DFT results

r2SCAN meta-GGA run on C2 V1 W1 in P31m, #157 finished: resistivity at 300 K = 46 μΩ cm